{"compound": "monoclinic AgC₃N₃Na₂", "space_group": "Cm", "method": "r²SCAN", "conventional cell volume [Å³]": 303.7, "number of atoms in the cell": 18}
{"compound": "Fr2NbOF5", "space_group": "I4mm", "method": "r2SCAN+rVV10", "conventional cell volume [Å³]": 393.7, "number of formula units Z": 2}
{"compound": "trigonal Ga₂N₂OZn", "space_group": "P3m1", "method": "HSE", "unit cell volume (Z = 2) [Å³]": 138.7}
{"compound": "pretulite (O₄PSc)", "method": "GGA-PBE", "unit cell volume [Å³]": 259.2, "number of atoms in the cell": 24}